{"formula": "YbBr3", "sg": "C2/m", "measured": "YbBr3 (R-3): formation enthalpy -775 kJ/mol (298 K); YbBr3 (trigonal, R-3): density 5.117 g/cm³", "xc": "r2SCAN+rVV10", "distance to the convex hull [meV per atom]": 0.0, "cohesive energy E_c [eV per atom]": 3.54, "theoretical density [g/cc]": 5.22, "formation energy with SOC [eV per atom]": -1.886}
{"formula": "TlH2AsO4", "sg": "I-42d", "xc": "r²SCAN", "non-SOC r2SCAN band gap [eV]": 4.61}